Task: estimate the GGA-PBE result for monoclinic Co4PdPtNi8 intermetallic (space group P2/m).
Answer: cell volume V (14 atoms) 164.4 Å³

Task: estimate the GGA-PBEsol result for CsKGe2Cl6 (space group P4/mmm).
Answer: cell volume V 279.0 Å³ and number of atoms in the cell 10

Q: What does r2SCAN meta-GGA give for orthorhombic TiTa3Ni2 intermetallic (space group Fmm2)?
A: The cell volume V (Z = 4) is 365.3 Å³.

Q: What does MACE-MPA-0 (machine-learned potential) give for hexagonal CuCoAl intermetallic (space group P-62m)?
A: The cell volume V (9 atoms) is 109.2 Å³.

Task: estimate the r2SCAN meta-GGA result for NaSn3 (space group Pm-3m).
Answer: cell volume V (4 atoms) 104.5 Å³ and volume per atom 26.13 Å³

Task: estimate the r2SCAN+rVV10 result for cubic rubidium gold hydride Rb4Au3H (space group Im-3m).
Answer: cell volume V (16 atoms) 504.6 Å³

Task: estimate the r2SCAN+rVV10 result for rhombohedral cesium tin bromide CsSnBr3 (space group R-3c).
Answer: cell volume V (hexagonal axes, 30 atoms) 1145 Å³

Task: estimate the GGA-PBEsol result for cubic Ti6PdCu intermetallic (space group Pm-3).
Answer: cell volume V 122.1 Å³ and number of formula units Z 1